First-principles data

r²SCAN predicts that Ti2Nb2W3Si4N13 [P3m1, #156] has a conventional cell volume of 251.0 Å³ and a number of formula units Z of 1. r²SCAN predicts that LiCo2Mn3O8 [Cm, #8] has a volume of the conventional unit cell of 277.5 Å³, a number of formula units Z of 2 and a volume per atom of 9.910 Å³. HSE06 predicts that CaAg2TiO4 [C2/c, #15] has a cell volume V (32 atoms) of 450.9 Å³ and a volume per atom of 14.09 Å³. r2SCAN+rVV10 predicts that La2ScInO [P4/mmm, #123] has a conventional cell volume of 117.3 Å³ and a number of atoms in the cell of 5. r²SCAN predicts that Cs3ZnH5 [I4/mcm, #140] has a unit cell volume of 830.2 Å³ and a number of formula units Z of 4. r²SCAN gives TlCoPuS3 [P21/m, #11] a unit cell volume (Z = 2) of 305.4 Å³ and a volume per atom of 25.45 Å³. r2SCAN+rVV10 gives YBiTeI [R-3m, #166] a unit cell volume (hexagonal axes) of 907.2 Å³ and a number of formula units Z of 6. SevenNet-l3i5 (machine-learned potential) gives Sr2YAgSe4 [P2/m] a unit-cell volume (8 atoms) of 221.4 Å³. BEEF-vdW predicts that CsCl-type LaIn [Pm-3m] has a unit cell volume of 63.11 Å³ and a number of atoms in the cell of 2. PBEsol predicts that molybdenum diboride (MoB2) [P63/mmc, #194] has a volume of the unit cell of 56.34 Å³ and a number of atoms in the cell of 6. MACE-MPA-0 (machine-learned potential) gives ZrTaRu [I4mm] a cell volume V (6 atoms) of 106.8 Å³. HSE06 gives MnNi [Pmmn, #59] a volume of the unit cell of 40.72 Å³ and a number of formula units Z of 2.